Calculated properties

compound	space group	functional	CIELAB lightness L*	a* value	yellowness (b*)	chroma C*
Pt7ZnBi2P2	I4/mmm, tetragonal	DFT (r2SCAN)	84	-1	1	2
Ba2Ni2Ir	R-3m, rhombohedral	r2SCAN+rVV10	74	3	-3	4
Sc2Pd9Cu	P4/mmm, tetragonal	DFT (r2SCAN)	80	-6	-6	8
HfTiAs2	P63mc, hexagonal	DFT (r2SCAN)	74	0.00	6	6